Simulation summary

With r2SCAN meta-GGA, we obtain for Sr2GeS8O28 (P21/c) a unit cell volume of 1122 Å³, a number of formula units Z of 2 and a volume per atom of 14.39 Å³. With TM, we obtain for BaLa2YRu intermetallic (P4/mmm) a unit cell volume of 178.2 Å³ and a number of atoms in the cell of 5. With r2SCAN+rVV10, we obtain for Gd5Bi3 intermetallic (P6_3/mcm) a unit cell volume (16 atoms) of 476.0 Å³ and a volume per atom of 29.75 Å³. Calculations on TiV5Ru6 intermetallic (Immm) with r2SCAN meta-GGA yield a unit cell volume (Z = 2) of 326.2 Å³. Calculations on InBN2 (P-6m2) with SCAN yield a unit cell volume (Z = 1) of 46.37 Å³. With optPBE-vdW, we obtain for NaCl-type barium polonide a unit cell volume (8 atoms) of 375.1 Å³ and a volume per atom of 46.88 Å³. With HSE06 hybrid DFT, we obtain for La3Sc5O12 (lanthanum scandium oxide) (Ia-3d) a unit cell volume (160 atoms) of 2270 Å³. With DFT (PBE), we obtain for chalcopyrite AgAlS2 (I-42d) a unit cell volume of 349.5 Å³ and a number of formula units Z of 4.